DFT results

[HSE06+BSE] tetragonal SiS2 (I-42d): binding energy Eb of the lowest-energy direct exciton = 0.438 eV, energy of the first bright exciton = 4.002 eV, index of refraction at 589 nm (excitons included) = 2.420
[r2SCAN+rVV10 shifted to the HSE06 gap] monoclinic Rb₃La₂AcSe₆ (C2/m): index of refraction at 589 nm for light polarized perpendicular to the ab-plane = 2.23, refractive index for 589 nm light polarised parallel to the b-axis = 2.38, n (E ∥ a, λ = 589 nm) = 2.38
[DFT-PBEsol] Heusler Pd2ZrAl (Fm-3m): formation energy per atom = -0.83 eV/atom
[DFT-r2SCAN] orthorhombic Zr₆Bi₂Te (Amm2): atomic volume = 23.5 Å³/atom